formula, symmetry, case, functional, result, lab value
tetragonal Bi3Au4AgBa2, P-4m2, -, rev-vdW-DF2, lowest optical phonon at the zone centre (negative if imaginary) -27.81 cm⁻¹, -
tetragonal ordered Mg0.5Zn0.5O, I4_1/amd, cell parameters taken from MgNiO2, DFT-PBEsol, lowest optical phonon at the zone centre (negative if imaginary) 163.6 cm⁻¹, -
hexagonal SnCu3, P6_3/mmc, +3% (11-20) biaxial strain, DFT-PBEsol, lowest optical phonon at the zone centre (negative if imaginary) 86.36 cm⁻¹, -
cubic Ca4NaB3N6, Im-3m, -, PET-OMat-S (machine-learned potential), lowest optical phonon at the zone centre (negative if imaginary) 110.0 cm⁻¹, -
monoclinic GaHg2CuTe4, Cm, -, MACE-MPA-0 (machine-learned potential), lowest optical phonon at the zone centre (negative if imaginary) 24.48 cm⁻¹, -
monoclinic BiCd3ClI2, Pm, -, DFT-r2SCAN, lowest optical phonon at the zone centre (negative if imaginary) 13.57 cm⁻¹, -
rhombohedral AuRb2Br, R-3m, cell parameters taken from Rb2AuCl, DFT-PBEsol, lowest optical phonon at the zone centre (negative if imaginary) 53.77 cm⁻¹; mean electronic relative permittivity 3.354; long-wavelength refractive index (mean over directions) 1.831; birefringence (extraordinary less ordinary index) -0.041, -
trigonal Cd3BeS3Se, P3m1, at a pressure of 1 GPa, SG4, lowest optical phonon at the zone centre (negative if imaginary) 29.42 cm⁻¹, -
monoclinic SnPbO3, C2/m, -, r²SCAN+rVV10, lowest optical phonon at the zone centre (negative if imaginary) 55.83 cm⁻¹, -
monoclinic Lu2Si2O7, P2_1/c, -, DFT-r2SCAN, lowest optical phonon at the zone centre (negative if imaginary) 56.79 cm⁻¹; mean electronic relative permittivity 3.133; long-wavelength refractive index (mean over directions) 1.770, Lu2Si2O7 (C2/m): refractive index 1.74 (Ce-doped)
ZrTaAg, P4/nmm, -, DFT-PBEsol, lowest optical phonon at the zone centre (negative if imaginary) 78.41 cm⁻¹; resistivity from phonons at 300 K (in the basal plane) 24.19 μΩ cm; resistivity from phonons at 300 K (along c) 35.62 μΩ cm; electron-phonon coupling constant λ 0.573; electrons' mean free path at 300 K 4.265 nm, -
Hg2Cd3S2Te3, Imm2, -, Stillinger-Weber (force field), lowest optical phonon at the zone centre (negative if imaginary) 38.36 cm⁻¹, -
tetragonal SnCdK2S4, I-42m, -, DFT-PBEsol, lowest optical phonon at the zone centre (negative if imaginary) 66.81 cm⁻¹; mean electronic relative permittivity 5.138; long-wavelength refractive index (mean over directions) 2.267; birefringence (extraordinary less ordinary index) 0.311, -
cubic PbPt3, Pm-3m, cell parameters taken from Pt3Al, HISS+SOC, lowest optical phonon at the zone centre (negative if imaginary) 133.0 cm⁻¹, -
tetragonal RhCo2Fe, I-4m2, at a pressure of 4 GPa, SevenNet-l3i5 (machine-learned potential), lowest optical phonon at the zone centre (negative if imaginary) 92.66 cm⁻¹, -
tetragonal RuTi2Mg3, P4/mmm, -, PET-OMat-S (machine-learned potential), lowest optical phonon at the zone centre (negative if imaginary) 79.14 cm⁻¹, -